DFT results

At the r2SCAN level, AgGa$_5$S$_8$ [P$\bar{4}$2m] shows a rms displacement at 298 K (Ag, c) of 0.121 Å, a rms displacement at 298 K (Ag, perpendicular to c) of 0.173 Å, a rms displacement at 298 K (Ga, c) of 0.103 Å, a rms displacement at 298 K (Ga, perpendicular to c) of 0.095 Å, a rms displacement at 298 K (S, c) of 0.100 Å and a rms displacement at 298 K (S, perpendicular to c) of 0.101 Å.

According to r2SCAN, Lu$_2$TiO$_5$ [Pnma] has a rms displacement at 298 K (Lu, a) of 0.066 Å, a rms displacement at 298 K (Lu, b) of 0.060 Å, a rms displacement at 298 K (Lu, c) of 0.063 Å, a rms displacement at 298 K (Ti, a) of 0.057 Å, a rms displacement at 298 K (Ti, b) of 0.058 Å and a rms displacement at 298 K (Ti, c) of 0.059 Å.